With hybrid DFT (HSE06), we obtain for SnCdHg2S4 [No. 82] a unit cell volume of 444.2 Å³, a number of atoms in the cell of 16 and a volume per atom of 27.76 Å³.
Calculations on zinc-blende hafnium monocarbide with DFT (PBE) yield a unit cell volume (Z = 4) of 128.2 Å³ and a volume per atom of 16.02 Å³.
With DFT (PBE), we obtain for ordered BeZnSe1.5Te0.5 [No. 25] a unit cell volume of 173.7 Å³ and a number of atoms in the cell of 8.
With GFN1-xTB (tight binding), we obtain for ordered Mo0.25W0.75S1.75Se0.25 [No. 156] (remark: doubtful: it relaxed to a cell whose proportions differ from the given one's by over 8%) a unit cell volume of 207.6 Å³, a number of atoms in the cell of 12 and a volume per atom of 17.30 Å³.